crystal, space group, theory, result
HP3-silicon disulfide, -, PET-OMat-S+D3(BJ) (machine-learned potential), volume of the unit cell (12 atoms) 256.0 Å³; volume per atom 21.33 Å³
NiCuAl2, "P4/mmm, #123", GGA-PBEsol, volume of the unit cell (4 atoms) 49.29 Å³
NbW4Co5, P4/mmm, LDA, volume of the unit cell 127.9 Å³; number of atoms in the cell 10; volume per atom 12.79 Å³
Hf2SiGe, "Pmmm, #47", LDA, volume of the unit cell 68.90 Å³; number of formula units Z 1; volume per atom 17.23 Å³
Mg2SnO4, C2/m, PET-OMat-S (machine-learned potential), volume of the unit cell (14 atoms) 169.3 Å³
Ba8PdZn2, "C2/m, #12", r²SCAN, volume of the unit cell (22 atoms) 959.6 Å³
Ga3Al2N4As, "R3m, #160", GGA-PBE, volume of the unit cell (hexagonal axes) 406.6 Å³; number of formula units Z 3; volume per atom 13.55 Å³
BaPSe3, "P2_1/c, #14", MACE-MPA-0 (machine-learned potential), volume of the unit cell (20 atoms) 611.4 Å³; volume per atom 30.57 Å³
YAgOSe, "R3m, #160", GGA-PBEsol, "volume of the unit cell (hexagonal axes, 12 atoms) 217.3 Å³"
RbNaPtS2, "Cmc2_1, #36", r2SCAN+rVV10, volume of the unit cell 467.0 Å³; number of atoms in the cell 20
beta-Sn-type indium(III) antimonide, -, GGA-PBE, volume of the unit cell 113.2 Å³; number of formula units Z 2
aluminum nitride, "Fm-3m, #225", PET-OMAD-S+D3(BJ) (machine-learned potential), volume of the unit cell (8 atoms) 64.84 Å³
beta-sodium disulfide, -, PET-OMat-S (machine-learned potential), volume of the unit cell (8 atoms) 180.8 Å³
Ti3Ni5, "Amm2, #38", GGA-PBEsol, volume of the unit cell (16 atoms) 194.4 Å³
TiTaNbC3, "I4mm, #107", PET-MAD-S 1.6 (machine-learned potential), volume of the unit cell 130.6 Å³; number of atoms in the cell 12
NbWTi2O8, "Immm, #71", r²SCAN, volume of the unit cell 263.9 Å³; number of atoms in the cell 24; volume per atom 11.00 Å³